Sr3Pd8Au in R-3m by r²SCAN => Sr 4d partial density of states at the Fermi level per eV per Sr atom 0.12, Pd 4d partial density of states at the Fermi level per eV per Pd atom 0.71, Au 5d partial density of states at the Fermi level per eV per Au atom 0.17
CaMnBi2 in P4/nmm by r2SCAN+rVV10 => Ca 3d partial density of states at the Fermi level per eV per Ca atom 0.31, Mn 3d partial density of states at the Fermi level per eV per Mn atom 0.057, Bi 6s partial density of states at the Fermi level per eV per Bi atom 0.007, Bi 6p partial density of states at the Fermi level per eV per Bi atom 0.25
CaAgSn$_2$ in Cmcm by r²SCAN => Ca 3d partial density of states at the Fermi level per eV per Ca atom 0.35, Ag 4d partial density of states at the Fermi level per eV per Ag atom 0.064, Sn 5s partial density of states at the Fermi level per eV per Sn atom 0.062, Sn 5p partial density of states at the Fermi level per eV per Sn atom 0.38
Pd15Sn4Te in P4/mmm by r²SCAN => Pd 4d partial density of states at the Fermi level per eV per Pd atom 0.19, Sn 5s partial density of states at the Fermi level per eV per Sn atom 0.027, Sn 5p partial density of states at the Fermi level per eV per Sn atom 0.17, Te 5s partial density of states at the Fermi level per eV per Te atom 0.051, Te 5p partial density of states at the Fermi level per eV per Te atom 0.82
CoPd7 in Fm-3m by r²SCAN => Co 3d partial density of states at the Fermi level per eV per Co atom 0.25, Pd 4d partial density of states at the Fermi level per eV per Pd atom 0.96
La$_4$RuGe in C2/c by r²SCAN => La 5d partial density of states at the Fermi level per eV per La atom 0.71, La 4f partial density of states at the Fermi level per eV per La atom 0.068, Ru 4d partial density of states at the Fermi level per eV per Ru atom 0.31, Ge 4s partial density of states at the Fermi level per eV per Ge atom 0.030, Ge 4p partial density of states at the Fermi level per eV per Ge atom 0.20
Sc$_2$MgPd$_4$Al in R-3m by r²SCAN => Sc 3d partial density of states at the Fermi level per eV per Sc atom 0.76, Pd 4d partial density of states at the Fermi level per eV per Pd atom 0.21, Al 3p partial density of states at the Fermi level per eV per Al atom 0.67
NbNi$_3$Si$_2$ in C2/m by r²SCAN => Nb 4d partial density of states at the Fermi level per eV per Nb atom 1.47, Ni 3d partial density of states at the Fermi level per eV per Ni atom 0.64, Si 3p partial density of states at the Fermi level per eV per Si atom 0.22
Pd2O3 in C2/m by r²SCAN => Pd 4d partial density of states at the Fermi level per eV per Pd atom 0.22, O 2p partial density of states at the Fermi level per eV per O atom 0.075
Na$_3$InU$_3$Se$_8$ in R-3m by r2SCAN+rVV10 => In 5s partial density of states at the Fermi level per eV per In atom 0.28, In 5p partial density of states at the Fermi level per eV per In atom 0.007, U 6d partial density of states at the Fermi level per eV per U atom 0.22, U 5f partial density of states at the Fermi level per eV per U atom 0.75, Se 4p partial density of states at the Fermi level per eV per Se atom 0.069
Rh$_2$Ir in Immm by r²SCAN => Rh 4d partial density of states at the Fermi level per eV per Rh atom 0.96, Ir 5d partial density of states at the Fermi level per eV per Ir atom 1.08
ZrPt$_2$Ag in I4/mmm by r²SCAN => Zr 4d partial density of states at the Fermi level per eV per Zr atom 0.69, Pt 5d partial density of states at the Fermi level per eV per Pt atom 0.11, Ag 4d partial density of states at the Fermi level per eV per Ag atom 0.058
Zr$_3$NbFe$_8$ in R3m by r²SCAN => Zr 4d partial density of states at the Fermi level per eV per Zr atom 0.58, Nb 4d partial density of states at the Fermi level per eV per Nb atom 1.21, Fe 3d partial density of states at the Fermi level per eV per Fe atom 0.47
Y$_5$PtIn$_4$ in P4/mmm by r²SCAN => Y 4d partial density of states at the Fermi level per eV per Y atom 0.69, Pt 5d partial density of states at the Fermi level per eV per Pt atom 0.24, In 5s partial density of states at the Fermi level per eV per In atom 0.045, In 5p partial density of states at the Fermi level per eV per In atom 0.28
Sr$_2$Mg$_3$ in Fdd2 by r²SCAN => Sr 4d partial density of states at the Fermi level per eV per Sr atom 1.04
SrCaLa in P4/nmm by r²SCAN => Sr 4d partial density of states at the Fermi level per eV per Sr atom 0.98, Ca 3d partial density of states at the Fermi level per eV per Ca atom 0.57, La 5d partial density of states at the Fermi level per eV per La atom 1.12, La 4f partial density of states at the Fermi level per eV per La atom 0.10
Ti$_3$Se$_2$S$_4$ in P3m1 by r2SCAN+rVV10 => Ti 3d partial density of states at the Fermi level per eV per Ti atom 0.24, Se 4p partial density of states at the Fermi level per eV per Se atom 0.062, S 3p partial density of states at the Fermi level per eV per S atom 0.040
Ag$_3$ZnSn in P2$_1$/m by r²SCAN => Ag 4d partial density of states at the Fermi level per eV per Ag atom 0.051, Zn 3d partial density of states at the Fermi level per eV per Zn atom 0.006, Sn 5s partial density of states at the Fermi level per eV per Sn atom 0.071, Sn 5p partial density of states at the Fermi level per eV per Sn atom 0.64
Zr$_6$MoIr$_5$ in Cmmm by r²SCAN => Zr 4d partial density of states at the Fermi level per eV per Zr atom 0.48, Mo 4d partial density of states at the Fermi level per eV per Mo atom 0.24, Ir 5d partial density of states at the Fermi level per eV per Ir atom 0.51
Sc$_3$Ga$_2$ in I4/mcm by r²SCAN => Sc 3d partial density of states at the Fermi level per eV per Sc atom 0.43, Ga 4s partial density of states at the Fermi level per eV per Ga atom 0.005, Ga 4p partial density of states at the Fermi level per eV per Ga atom 0.12
Tl$_6$Te$_3$S in C2/m by r2SCAN+rVV10 => Tl 6s partial density of states at the Fermi level per eV per Tl atom 0.006, Tl 6p partial density of states at the Fermi level per eV per Tl atom 0.016, Te 5s partial density of states at the Fermi level per eV per Te atom 0.002, Te 5p partial density of states at the Fermi level per eV per Te atom 0.046, S 3p partial density of states at the Fermi level per eV per S atom 0.010
Pd$_8$In$_2$Sb in C2/m by r²SCAN => Pd 4d partial density of states at the Fermi level per eV per Pd atom 0.31, In 5s partial density of states at the Fermi level per eV per In atom 0.091, In 5p partial density of states at the Fermi level per eV per In atom 0.36, Sb 5s partial density of states at the Fermi level per eV per Sb atom 0.088, Sb 5p partial density of states at the Fermi level per eV per Sb atom 0.48
MgAgInGa in R3m by r²SCAN => Ag 4d partial density of states at the Fermi level per eV per Ag atom 0.049, In 5s partial density of states at the Fermi level per eV per In atom 0.12, In 5p partial density of states at the Fermi level per eV per In atom 0.25, Ga 4s partial density of states at the Fermi level per eV per Ga atom 0.055, Ga 4p partial density of states at the Fermi level per eV per Ga atom 0.37
Ag$_4$SbTe$_4$ in C2/m by r2SCAN+rVV10 => Ag 4d partial density of states at the Fermi level per eV per Ag atom 0.11, Sb 5s partial density of states at the Fermi level per eV per Sb atom 0.11, Sb 5p partial density of states at the Fermi level per eV per Sb atom 0.15, Te 5s partial density of states at the Fermi level per eV per Te atom 0.013, Te 5p partial density of states at the Fermi level per eV per Te atom 0.54
V$_2$WTe$_6$ in C2/m by r2SCAN+rVV10 => V 3d partial density of states at the Fermi level per eV per V atom 0.28, W 5d partial density of states at the Fermi level per eV per W atom 0.28, Te 5s partial density of states at the Fermi level per eV per Te atom 0.002, Te 5p partial density of states at the Fermi level per eV per Te atom 0.087
Ni$_3$VSeS$_3$ in R3m by r²SCAN => Ni 3d partial density of states at the Fermi level per eV per Ni atom 0.57, V 3d partial density of states at the Fermi level per eV per V atom 0.23, Se 4p partial density of states at the Fermi level per eV per Se atom 0.15, S 3p partial density of states at the Fermi level per eV per S atom 0.12
Ti4InC2Te in P-6m2 by r²SCAN => Ti 3d partial density of states at the Fermi level per eV per Ti atom 0.49, In 5s partial density of states at the Fermi level per eV per In atom 0.023, In 5p partial density of states at the Fermi level per eV per In atom 0.092, C 2p partial density of states at the Fermi level per eV per C atom 0.021, Te 5s partial density of states at the Fermi level per eV per Te atom 0.002, Te 5p partial density of states at the Fermi level per eV per Te atom 0.10
Mg$_5$Bi in Pmmn by r²SCAN => Bi 6s partial density of states at the Fermi level per eV per Bi atom 0.024, Bi 6p partial density of states at the Fermi level per eV per Bi atom 0.30
Ba$_3$Pd$_2$As$_2$ in Immm by r2SCAN+rVV10 => Ba 5d partial density of states at the Fermi level per eV per Ba atom 0.25, Pd 4d partial density of states at the Fermi level per eV per Pd atom 0.29, As 4s partial density of states at the Fermi level per eV per As atom 0.005, As 4p partial density of states at the Fermi level per eV per As atom 0.30
LaMgRhGe$_2$ in I-4m2 by r²SCAN => La 5d partial density of states at the Fermi level per eV per La atom 0.55, La 4f partial density of states at the Fermi level per eV per La atom 0.051, Rh 4d partial density of states at the Fermi level per eV per Rh atom 0.55, Ge 4s partial density of states at the Fermi level per eV per Ge atom 0.022, Ge 4p partial density of states at the Fermi level per eV per Ge atom 0.23
TaCrMn$_4$ in F-43m by r²SCAN => Ta 5d partial density of states at the Fermi level per eV per Ta atom 0.50, Cr 3d partial density of states at the Fermi level per eV per Cr atom 0.67, Mn 3d partial density of states at the Fermi level per eV per Mn atom 0.53
Ta$_3$VMo in C2/m by r²SCAN => Ta 5d partial density of states at the Fermi level per eV per Ta atom 0.62, V 3d partial density of states at the Fermi level per eV per V atom 1.01, Mo 4d partial density of states at the Fermi level per eV per Mo atom 0.48